| formula | symmetry | system | lab value | theory | remark | result |
|---|---|---|---|---|---|---|
| a-Si₀.₆₁Sr₀.₂Al₀.₁₉O₁.₇ | - | - | - | r2SCAN+rVV10 | a learned potential made the glass | Cahill-Pohl minimum thermal conductivity at 300 K 0.94 W/(m K); Cahill-Pohl minimum thermal conductivity at high temperature 1.1 W/(m K); longitudinal speed of sound 5.26 km/s; transverse speed of sound 3.00 km/s |
| Ca5Ga6O14 | Cmc21 | - | - | DFT-r2SCAN | - | highest polar longitudinal frequency 802 cm-1 |
| tetragonal Be₅Sb₂SiTe₄ | P-4m2, No. 115 | - | - | HSEsol | - | formation energy -0.32 eV per atom |
| triclinic Cd₂CoC₁₀N₄O₈H₁₄Cl₄ | P-1, No. 2 | - | - | PBEsol+SOC | - | magnetic moment 0.07 μB per atom |
| C40 TiSi₂(0001) surface | - | d_slab = 8.7 Å | TiSi2 (Fddd): work function 3.95 eV | DFT-HSE06 | - | work function 3.84 eV |
| monoclinic Na₃ZrV₂Se₆ | C2/m, No. 12 | - | - | r2SCAN shifted to the HSE06 gap | - | theoretical onset above band gap 0.07 eV; onset of direct absorption at 10 per μm 1.37 eV; direct absorption at 589 nm 0.26 per μm; efficiency of an ideal solar cell 0.5 μm thick by direct absorption 25.3 % |
| monoclinic Ho₂OsGe₂ | C2/m, No. 12 | - | - | DFT-r2SCAN | - | colour CIELAB (L*) 72; colour CIELAB (a*) 1; colour CIELAB (b*) 1; colour CIELAB (C*) 2 |
| hexagonal LaCo₃Sn₂ | P6₃/mmc, No. 194 | - | - | DFT-r2SCAN | - | colour CIELAB (L*) 75; colour CIELAB (a*) -1; colour CIELAB (b*) 4; colour CIELAB (C*) 4 |
| tetragonal PtScTaO₆ | P4₂nm, No. 102 | - | - | DFT-r2SCAN | without LO-TO splitting | highest zone-center phonon 823 cm⁻¹ |
| triclinic C₁₄H₉MnO₇ | P-1, No. 2 | - | - | r2SCAN+rVV10 | - | energy above hull 307 meV/atom; cohesive energy 5.32 eV/atom; density 1.67 g/cm³ |
| triclinic C₁₈H₂₄F₁₂N₈NiP₂ | P-1, No. 2 | - | - | r2SCAN + SOC | - | valence spin splitting 0.00 meV; valence spin splitting coefficient α 0.00 eV Å; conduction spin splitting 0.00 meV; conduction spin splitting coefficient α 0.00 eV Å |
| RbLiZnSe2 | I-4m2 | - | - | DFT-PBEsol | doubtful | hole mass (harmonic mean over directions) 0.535 m_e |
| tetragonal LaMgSn₂ | I-42m, No. 121 | - | - | HSE06 + SOC | - | undoped conductivity over relaxation time (a, 300 K) 78 ×10¹⁸ per Ω m s; undoped conductivity over relaxation time (a, 600 K) 80 ×10¹⁸ per Ω m s; undoped conductivity over relaxation time (a, 900 K) 83 ×10¹⁸ per Ω m s; undoped conductivity over relaxation time (c, 300 K) 47 ×10¹⁸ per Ω m s; undoped conductivity over relaxation time (c, 600 K) 48 ×10¹⁸ per Ω m s; undoped conductivity over relaxation time (c, 900 K) 49 ×10¹⁸ per Ω m s |
| monoclinic C₃H₅N₂NaO₄S | P2₁/c, No. 14 | - | - | r2SCAN+rVV10 | - | exfoliation energy without relaxing the layer 58.9 meV/Å²; layer spacing in the crystal 9.20 Å; shortest contact between layers 1.76 Å |
| tetragonal Cu₂PS₄ | I-42m, No. 121 | - | - | DFT-r2SCAN | - | lowest optical phonon at the zone centre (negative if imaginary) 88.57 cm⁻¹ |
| monoclinic CaV₂O₆ | C2/m, No. 12 | substitutional S impurity at the O site (site 1 of 3), on 1 of 36 sublattice sites | - | SOGGA | - | substitution energy 2.84 eV |